Calculated properties

At the r2SCAN meta-GGA level, tetragonal PtCu$_6$Zn (P4/mmm, No. 123) shows a d$_{NN}$(Cu–Cu) of 2.54 Å, a shortest Cu–Zn distance of 2.56 Å and a shortest Pt–Cu distance of 2.59 Å. At the r2SCAN+rVV10 level, monoclinic Bi$_5$Sb$_7$ (Cm, No. 8) shows a d$_{NN}$(Sb–Sb) of 2.91 Å and a shortest Bi–Sb distance of 2.99 Å. At the r2SCAN meta-GGA level, tetragonal Pd$_2$AuIn (P4/mmm, No. 123) shows a shortest Pd–Au distance of 2.84 Å and a shortest Pd–In distance of 2.84 Å. At the r2SCAN+U+rVV10 level, monoclinic Fe$_2$ICl$_6$ (C2/c, No. 15) shows a shortest Fe–Cl distance of 2.14 Å and a d$_{NN}$(I–I) of 2.96 Å. According to r2SCAN+rVV10, monoclinic KAg$_2$PSe$_3$S (Cm, No. 8) has a shortest P–S distance of 2.05 Å, a shortest P–Se distance of 2.22 Å, a shortest Ag–S distance of 2.58 Å and a shortest K–S distance of 3.25 Å. At the r2SCAN meta-GGA level, trigonal RbHo(SO$_4$)$_2$ (P-3, No. 147) shows a shortest S–O distance of 1.45 Å, a shortest Ho–O distance of 2.22 Å and a shortest Rb–O distance of 3.13 Å. According to r2SCAN+rVV10, Al2Cl8CsHg (R-3, no. 148) has a shortest Al–Cl distance of 2.15 Å, a shortest Hg–Cl distance of 3.00 Å and a shortest Cs–Cl distance of 3.59 Å. At the r2SCAN+rVV10 level, Ba5GaI4 (I4/m) shows a shortest Ba–Ga distance of 3.26 Å and a shortest Ba–I distance of 3.50 Å. At the r2SCAN meta-GGA level, tetragonal CrFe$_3$Ir$_4$ (I4/mmm, No. 139) shows a shortest Fe–Ir distance of 2.59 Å and a shortest Cr–Ir distance of 2.64 Å. According to r2SCAN+rVV10, monoclinic AgNbCl$_6$ (C2/m, No. 12) has a shortest Nb–Cl distance of 2.36 Å and a shortest Ag–Cl distance of 2.66 Å. At the r2SCAN meta-GGA level, monoclinic Ca$_3$Ce$_2$ZrN$_6$ (C2/m, No. 12) shows a shortest Zr–N distance of 2.28 Å, a shortest Ce–N distance of 2.40 Å and a shortest Ca–N distance of 2.51 Å. At the r2SCAN meta-GGA level, hexagonal TiWNi$_6$ (P-6m2, No. 187) shows a d$_{NN}$(Ni–Ni) of 2.46 Å, a shortest Ti–Ni distance of 2.51 Å and a shortest W–Ni distance of 2.51 Å. At the r2SCAN+rVV10 level, triclinic PtPS$_4$ (P-1, No. 2) shows a shortest P–S distance of 2.03 Å and a shortest Pt–S distance of 2.28 Å. According to r2SCAN meta-GGA, hexagonal MgV$_4$GaC$_2$ (P-6m2, No. 187) has a shortest V–C distance of 1.99 Å, a shortest V–Ga distance of 2.69 Å and a d$_{NN}$(Mg–Mg) of 2.93 Å. According to r2SCAN meta-GGA, orthorhombic LiAc$_2$BiS$_5$ (Cmc2$_1$, No. 36) has a shortest Li–S distance of 2.36 Å, a shortest Bi–S distance of 2.63 Å and a shortest Ac–S distance of 3.01 Å. At the r2SCAN+rVV10 level, monoclinic Sr$_3$Mg$_2$Sb$_4$ (C2/m, No. 12) shows a d$_{NN}$(Sb–Sb) of 2.85 Å, a shortest Mg–Sb distance of 2.86 Å and a shortest Sr–Sb distance of 3.34 Å. According to r2SCAN+U, monoclinic Ba$_2$CaCuGa$_2$F$_{14}$ (C2/c, No. 15) has a shortest Ga–F distance of 1.86 Å, a shortest Cu–F distance of 1.87 Å, a shortest Ca–F distance of 2.26 Å and a shortest Ba–F distance of 2.68 Å. At the r2SCAN meta-GGA level, trigonal Cu$_2$Ag$_2$Au$_3$Zn$_4$ (P-3m1, No. 164) shows a shortest Cu–Zn distance of 2.57 Å, a shortest Au–Zn distance of 2.58 Å, a shortest Cu–Au distance of 2.65 Å and a shortest Ag–Zn distance of 2.66 Å. According to r2SCAN meta-GGA, orthorhombic V$_3$SnN (Cmcm, No. 63) has a shortest V–N distance of 2.00 Å and a shortest V–Sn distance of 2.78 Å. According to r2SCAN meta-GGA, Ca2AgAu4Al3 (P-4m2) has a shortest Au–Al distance of 2.47 Å, a shortest Ag–Au distance of 2.71 Å and a shortest Ca–Au distance of 3.28 Å. According to r2SCAN meta-GGA, Ni8ZnSn2 (Immm) has a shortest Ni–Zn distance of 2.44 Å, a d$_{NN}$(Ni–Ni) of 2.46 Å and a shortest Ni–Sn distance of 2.55 Å. At the r2SCAN meta-GGA level, tetragonal La$_2$CuZn$_7$ (P-4m2, No. 115) shows a d$_{NN}$(Zn–Zn) of 2.45 Å, a shortest Cu–Zn distance of 2.49 Å and a shortest La–Cu distance of 3.26 Å. At the r2SCAN+U level, NaLaCoWO6 (P21) shows a shortest W–O distance of 1.81 Å, a shortest Co–O distance of 2.06 Å, a shortest La–O distance of 2.39 Å and a shortest Na–O distance of 2.39 Å. At the r2SCAN meta-GGA level, Ba2SrTi2O7 (I4/mmm) shows a shortest Ti–O distance of 1.96 Å, a shortest Sr–O distance of 2.76 Å and a shortest Ba–O distance of 2.78 Å.